Compound  Symmetry  System  Method  Result
Br2 Cl4 K2 Re1  #139  transition: Néel  r²SCAN linear response  paramagnetic Curie temperature θp from linear-response theory -100 K; magnon bandwidth from linear-response theory 13 meV; magnon velocity from linear response 9.6 km s⁻¹
As6 Mn7 Se2 Sr4  #8  transition: Néel  r²SCAN linear response  paramagnetic Curie temperature θp from linear-response theory -1349 K